| Compound | Space group | Functional | Field gradient Vzz (Al) [×10²¹ V/m²] | Field gradient's asymmetry (Al) | Quadrupole coupling size (Al) [MHz] | Highest NQR line (Al) [MHz] | Field gradient Vzz (Sn) [×10²¹ V/m²] | Field gradient's asymmetry (Sn) |
|---|---|---|---|---|---|---|---|---|
| Au₈Al₂Sn | C2/m | r²SCAN | -0.84 | 0.14 | 2.97 | 0.889 | -8.13 | 0.69 |